Computed values

YZnInSe3 (space group Cmcm) by r2SCAN+rVV10 => number of electrons in occupied 4p states per Se atom 4.8, mean energy of the filled selenium 4p states measured from the valence band edge -2.68 eV